DFT results

BaYAgSe3 in Cmcm was studied in PBEsol, where its unit cell volume (24 atoms) equals 623.9 Å³.

Within PBEsol, Co2PtNi in Cmmm is found to have a unit cell volume (8 atoms) of 94.16 Å³ and a volume per atom of 11.77 Å³.

Within r²SCAN, Sc$_6$Co$_2$Ge (scandium cobalt germanide) in Immm, No. 71 is found to have a unit cell volume of 691.6 Å³ and a number of formula units Z of 4.

KScZr2O6 in Pmm2 was studied in r²SCAN, where its unit cell volume equals 143.9 Å³ and its number of formula units Z equals 1.

Ca$_3$GeO in Imma, No. 74 was studied in CAM-B3LYP, where its unit cell volume (20 atoms) equals 417.3 Å³.

Within r2SCAN+U, Rb$_4$CdPu$_3$O$_{12}$ (rubidium cadmium plutonium oxide) in Im$\bar{3}$m, No. 229 is found to have a unit cell volume of 632.4 Å³, a number of atoms in the cell of 40 and a volume per atom of 15.81 Å³.

Within PBE, KFeAlH$_6$ (potassium iron aluminum hydride) in F$\bar{4}$3m, No. 216 is found to have a unit cell volume (36 atoms) of 389.5 Å³.

C$_{14}$H$_{13}$N$_5$O$_2$S in P$\bar{1}$, No. 2 was studied in r2SCAN+rVV10, where its unit cell volume equals 679.0 Å³ and its number of atoms in the cell equals 70.

Within r²SCAN, MnHgSe$_2$ (manganese mercury selenide) in R$\bar{3}$m, No. 166 is found to have a unit cell volume (hexagonal axes) of 291.3 Å³, a number of atoms in the cell of 12 and a volume per atom of 24.27 Å³.

D019 MgCd3 in P63/mmc was studied in PET-OMat-S (machine-learned potential), where its unit cell volume (8 atoms) equals 176.2 Å³ and its volume per atom equals 22.02 Å³.

Li$_2$MnTa$_2$O$_7$ (lithium manganese tantalum oxide) in Cmcm, No. 63 was studied in PBE+U, where its unit cell volume equals 554.4 Å³ and its number of atoms in the cell equals 48.

Cr$_2$PCl in P4mm, No. 99 was studied in rev-vdW-DF2, where its unit cell volume equals 67.33 Å³ and its number of formula units Z equals 1.

AgCuMgSnTe$_4$ in I$\bar{4}$, No. 82 was studied in MACE-MPA-0 (machine-learned potential), where its unit cell volume (16 atoms) equals 522.2 Å³ and its volume per atom equals 32.64 Å³.

TiPb$_2$O$_6$ (titanium lead oxide) in C222, No. 21 was studied in SevenNet-l3i5 (machine-learned potential), where its unit cell volume equals 464.1 Å³ and its number of atoms in the cell equals 18.

Within r²SCAN, FeMoO4F in C2/c is found to have a unit cell volume (28 atoms) of 427.0 Å³ and a volume per atom of 15.25 Å³.

Within r2SCAN+D4, AsO2F in P-1 is found to have a unit cell volume of 212.6 Å³ and a number of formula units Z of 4.

Sb2SSeI2 in Pmn21 was studied in PBE+D3(BJ), where its unit cell volume equals 357.5 Å³ and its number of atoms in the cell equals 12.

CoBiSe (cobalt bismuth selenide) in Pmn2$_1$, No. 31 was studied in HSE06, where its unit cell volume (6 atoms) equals 117.7 Å³.

TlCdFBr$_2$ in P2$_1$/m, No. 11 was studied in rVV10, where its unit cell volume equals 272.3 Å³ and its number of atoms in the cell equals 10.

K$_2$Na$_2$HgAs$_2$ (potassium sodium mercury arsenide) in R$\bar{3}$m, No. 166 was studied in HSE06, where its unit cell volume (hexagonal axes, Z = 3) equals 713.3 Å³.

Within r²SCAN, VRhPd intermetallic in I4mm, No. 107 is found to have a unit cell volume (6 atoms) of 84.18 Å³ and a volume per atom of 14.03 Å³.

Within LDA, GeSi$_2$N$_4$ in P2$_1$/m, No. 11 is found to have a unit cell volume of 153.5 Å³ and a number of formula units Z of 2.

Within PET-OMAD-S (machine-learned potential), Ga4SbN3 in P-43m is found to have a unit cell volume (8 atoms) of 119.7 Å³.

Within PBEsol, Au$_2$Ga intermetallic in Cmc2$_1$, No. 36 is found to have a unit cell volume (24 atoms) of 402.2 Å³ and a volume per atom of 16.76 Å³.

Sr$_2$Fe$_3$O$_3$Se$_2$ in Pbam, No. 55 was studied in r²SCAN, where its unit cell volume equals 316.8 Å³ and its number of formula units Z equals 2.

Within PBEsol, Cs$_2$ZnSnTe$_2$Se$_2$ in C2, No. 5 is found to have a unit cell volume of 546.5 Å³ and a number of atoms in the cell of 16.

Within r²SCAN, ScZrPdZn intermetallic in P4mm, No. 99 is found to have a unit cell volume of 73.08 Å³, a number of formula units Z of 1 and a volume per atom of 18.27 Å³.

Within HSE06, Sn$_3$Ge$_2$Pb in I$\bar{4}$m2, No. 119 is found to have a unit cell volume (12 atoms) of 380.8 Å³.

Within PET-OMat-S (machine-learned potential), C$_2$Si$_3$ in R$\bar{3}$m, No. 166 is found to have a unit cell volume (hexagonal axes) of 352.4 Å³ and a number of atoms in the cell of 30.

Within HSE06, MgSi$_4$C$_4$ in R$\bar{3}$m, No. 166 is found to have a unit cell volume (hexagonal axes) of 291.6 Å³ and a number of atoms in the cell of 27.

Within PBEsol, MgSnSe2 in P-3m1 is found to have a unit cell volume (Z = 1) of 95.41 Å³.

TiWAl$_4$ intermetallic in Amm2, No. 38 was studied in EAM (force field), where its unit cell volume equals 204.6 Å³ and its number of atoms in the cell equals 12.